## kesterite-type Ag2ZnGeS4
r²SCAN results
maximum TSM electromechanical coupling k²: 6.8 %
maximum e31,f: 0.40 C m⁻²
maximum harvesting FOM (e31,f)²/(ε_0ε_r): 2.0 GPa

## monoclinic TeSe2 (space group #5)
r²SCAN+rVV10 and r²SCAN results
maximum TSM electromechanical coupling k²: 38.5 %
maximum e31,f: 1.36 C m⁻²
maximum harvesting FOM (e31,f)²/(ε_0ε_r): 9.4 GPa

## rhombohedral nickel tin oxide NiSnO3 (space group #161)
r²SCAN+U and HSE06 results
maximum TSM electromechanical coupling k²: 1.0 %
maximum e31,f: 0.43 C m⁻²
maximum harvesting FOM (e31,f)²/(ε_0ε_r): 2.0 GPa

## tetragonal copper beryllium tin sulfide Cu2BeSnS4 (space group #121)
r²SCAN results
maximum TSM electromechanical coupling k²: 0.4 %
maximum e31,f: 0.14 C m⁻²
maximum harvesting FOM (e31,f)²/(ε_0ε_r): 0.2 GPa

## 4H-ZnS (space group #186)
r²SCAN results
maximum TSM electromechanical coupling k²: 0.5 %
maximum e31,f: 0.16 C m⁻²
maximum harvesting FOM (e31,f)²/(ε_0ε_r): 0.3 GPa

## eulytine (Bi4Si3O12)
r²SCAN results
maximum TSM electromechanical coupling k²: 0.1 %
maximum e31,f: 0.09 C m⁻²
maximum harvesting FOM (e31,f)²/(ε_0ε_r): 0.1 GPa

## α-TeO2 (space group P41212)
r²SCAN results
maximum TSM electromechanical coupling k²: 0.7 %
maximum e31,f: 0.29 C m⁻²
maximum harvesting FOM (e31,f)²/(ε_0ε_r): 0.5 GPa

## tetragonal mercury zinc sulfide HgZnS2 (space group #122)
r²SCAN results
maximum TSM electromechanical coupling k²: 3.8 %
maximum e31,f: 0.46 C m⁻²
maximum harvesting FOM (e31,f)²/(ε_0ε_r): 1.6 GPa

## trigonal SrGeTeO6 (space group #149)
r²SCAN results
maximum TSM electromechanical coupling k²: 0.2 %
maximum e31,f: 0.15 C m⁻²
maximum harvesting FOM (e31,f)²/(ε_0ε_r): 0.2 GPa

## monoclinic CaVSi2O7 (space group #5)
r²SCAN+U and HSE06 results
maximum TSM electromechanical coupling k²: 10.2 %
maximum e31,f: 1.31 C m⁻²
maximum harvesting FOM (e31,f)²/(ε_0ε_r): 11.4 GPa

## trigonal magnesium cadmium telluride MgCdTe2 (space group #156)
r²SCAN+rVV10 and r²SCAN results
maximum TSM electromechanical coupling k²: 1.5 %
maximum e31,f: 0.19 C m⁻²
maximum harvesting FOM (e31,f)²/(ε_0ε_r): 0.5 GPa

## Zn4TeSe2S (space group I-42m)
r²SCAN results
maximum TSM electromechanical coupling k²: 0.0 %
maximum e31,f: 0.02 C m⁻²
maximum harvesting FOM (e31,f)²/(ε_0ε_r): 0 GPa

## Ag2CdSnSe2S2 (space group C2)
r²SCAN+rVV10 and r²SCAN results
maximum TSM electromechanical coupling k²: 5.0 %
maximum e31,f: 0.39 C m⁻²
maximum harvesting FOM (e31,f)²/(ε_0ε_r): 1.5 GPa

## monoclinic CaLaFeMoO6 (space group #7)
r²SCAN+U and HSE06 results
maximum TSM electromechanical coupling k²: 0.4 %
maximum e31,f: 0.51 C m⁻²
maximum harvesting FOM (e31,f)²/(ε_0ε_r): 1.0 GPa

## tetragonal magnesium zirconium tungsten oxide MgZrWO6 (space group #102)
r²SCAN results
maximum TSM electromechanical coupling k²: 0.3 %
maximum e31,f: 0.30 C m⁻²
maximum harvesting FOM (e31,f)²/(ε_0ε_r): 0.24 GPa

## tetragonal magnesium cobalt chromium oxide MgCoCr4O8 (space group #119)
r²SCAN+U and HSE06 results
maximum TSM electromechanical coupling k²: 0.2 %
maximum e31,f: 0.15 C m⁻²
maximum harvesting FOM (e31,f)²/(ε_0ε_r): 0.3 GPa